Computed values

Compound	Space group	Case	Functional	Result
Ti3MnPd4	P4/mmm	-	PET-OMat-S (machine-learned potential)	lowest optical phonon at the zone centre (negative if imaginary) 55.17 cm⁻¹
Na2ThBr2I4	C2/m	-	r2SCAN	lowest optical phonon at the zone centre (negative if imaginary) 24.14 cm⁻¹; mean electronic relative permittivity 3.058; long-wavelength refractive index (mean over directions) 1.749
CuAl₂Se₃I	Cm	-	PBEsol	lowest optical phonon at the zone centre (negative if imaginary) 37.17 cm⁻¹
Sr4ZnIn	P4/mmm	+1.2% uniaxial strain along [001]	HSE06	lowest optical phonon at the zone centre (negative if imaginary) 33.35 cm⁻¹
Ga5AlP2As4	R3	+2.4% uniaxial strain along [1-100]	SevenNet-0 (machine-learned potential)	lowest optical phonon at the zone centre (negative if imaginary) 74.31 cm⁻¹
Zr₂As	I4/mmm	pressure: 16 GPa	r2SCAN	lowest optical phonon at the zone centre (negative if imaginary) 106.8 cm⁻¹
Sc2SbBi	P63/mmc	-	LDA	lowest optical phonon at the zone centre (negative if imaginary) 59.97 cm⁻¹
CdZn₂WAs₄	I-42m	using the MgZn₂WAs₄ cell parameters	MACE-MPA-0 (machine-learned potential)	lowest optical phonon at the zone centre (negative if imaginary) 32.62 cm⁻¹
GeSi₆C	R3m	pressure: 15 GPa	SevenNet-0 (machine-learned potential)	lowest optical phonon at the zone centre (negative if imaginary) 67.36 cm⁻¹
TaCoGe	P4/nmm	+0.75% uniaxial strain parallel to [001]	SevenNet-l3i5 (machine-learned potential)	lowest optical phonon at the zone centre (negative if imaginary) 73.76 cm⁻¹
C₂HgN₂S₂	P2₁/c	-	HSE06+D3(BJ)	lowest optical phonon at the zone centre (negative if imaginary) 16.91 cm⁻¹
MgCuAl₄	C2/m	using the MgAgAl₄ cell parameters	MACE-MPA-0 (machine-learned potential)	lowest optical phonon at the zone centre (negative if imaginary) 32.80 cm⁻¹